crystal & symmetry & theory & result \\
\hline
Cd$_2$SePo & I$\bar{4}$2d & HISS+SOC & hole mass (harmonic mean over directions) 0.074 m_e \\
Y$_2$Mo$_3$O$_{12}$ & Pba2 & r2SCAN & largest shear thickness coupling k2 1.3 %; largest clamped film e31f 0.21 C/m²; largest harvesting figure 0.61 GPa \\
AuCr$_2$S$_4$ & Fd$\bar{3}$m & r2SCAN & interband ε2 (3 eV) 8.4; interband ε2 (5 eV) 4.8 \\
Ti$_2$TaRu & P4/mmm & r2SCAN & field gradient Vzz (Ti) 0.38 ×10²¹ V/m²; field gradient's asymmetry (Ti) 0.00; quadrupole coupling size (Ti) 2.27 MHz; highest NQR line (Ti) 0.487 MHz; field gradient Vzz (Ta) 5.97 ×10²¹ V/m²; field gradient's asymmetry (Ta) 0.00 \\